Ba₃IrC₄ (C2/m)
functional: r2SCAN
single-crystal elastic constant C11: 118 GPa
single-crystal elastic constant C12: 14.4 GPa
single-crystal elastic constant C13: 43.2 GPa
single-crystal elastic constant C22: 79.7 GPa
single-crystal elastic constant C23: 29.5 GPa
single-crystal elastic constant C33: 69.8 GPa

ZrSnSe₃ (Pnma)
functional: r²SCAN+rVV10
single-crystal elastic constant C44: 13.4 GPa
single-crystal elastic constant C55: 16.3 GPa
single-crystal elastic constant C66: 27.4 GPa

AuSb₂F₁₂ (P1̄)
functional: r²SCAN+rVV10
single-crystal elastic constant C44: 11.5 GPa
single-crystal elastic constant C55: 15.3 GPa
single-crystal elastic constant C66: 5.3 GPa
single-crystal elastic constant C14: -2.3 GPa
single-crystal elastic constant C15: -2.1 GPa
single-crystal elastic constant C16: -1.6 GPa

RhGeSe₄ (C2/m)
functional: r²SCAN+rVV10
single-crystal elastic constant C44: 38.7 GPa
single-crystal elastic constant C55: 32.1 GPa
single-crystal elastic constant C66: 31.3 GPa
single-crystal elastic constant C15: -9.0 GPa
single-crystal elastic constant C25: -13.0 GPa
single-crystal elastic constant C35: -36.4 GPa

Ru₂GaAl (P4/mmm)
functional: r2SCAN
single-crystal elastic constant C11: 342 GPa
single-crystal elastic constant C12: 166 GPa
single-crystal elastic constant C13: 169 GPa
single-crystal elastic constant C33: 339 GPa
single-crystal elastic constant C44: 134 GPa
single-crystal elastic constant C66: 134 GPa

LiVO₂ (C2/m)
functional: r²SCAN+U
single-crystal elastic constant C11: 266 GPa
single-crystal elastic constant C12: 67.1 GPa
single-crystal elastic constant C13: 57.2 GPa
single-crystal elastic constant C22: 347 GPa
single-crystal elastic constant C23: 46.2 GPa
single-crystal elastic constant C33: 229 GPa

BaCu3S3 (Pm-3n)
functional: r2SCAN
single-crystal elastic constant C11: 99.2 GPa
single-crystal elastic constant C12: 66.6 GPa
single-crystal elastic constant C44: 9.1 GPa

Ca₄Hf₄O₁₁ (Pm)
functional: r2SCAN
single-crystal elastic constant C11: 263 GPa
single-crystal elastic constant C12: 76.6 GPa
single-crystal elastic constant C13: 113 GPa
single-crystal elastic constant C22: 232 GPa
single-crystal elastic constant C23: 79.8 GPa
single-crystal elastic constant C33: 313 GPa